Simulation summary

crystal & symmetry & method & thermopower of the undoped material at 600 K assuming DOS-proportional scattering [uV/K] & thermopower of the undoped material at 900 K assuming DOS-proportional scattering [uV/K] \\
\hline
BaAuScSe$_{3}$ & No. 11 & HSE06 + spin-orbit coupling & -41 & -148 \\